Calculated properties

Nb₂W₃Ta₄ in No. 164
functional: PBEsol
remark: without LO-TO splitting
highest phonon wavenumber at q = 0 (without LO–TO splitting): 223 1/cm

MgHgO₂ in No. 15, Hg vacancy defect, Δμ from equilibrium with the host's decomposition products
functional: r2SCAN with HSE06 band edges
remark: The perfect crystal gains by a distortion that a defect or a carrier set off in another calculation, so it is probably unstable at 0 K, and these numbers are for the undistorted form
defect formation energy ΔH_D,q (q = +2, E_F = E_V): 0.69 eV
defect formation energy ΔH_D,q (q = +1, E_F = E_V): 0.67 eV
defect formation energy ΔH_D,q (q = -1, E_F = E_V): 2.95 eV
defect formation energy ΔH_D,q (q = -2, E_F = E_V): 4.55 eV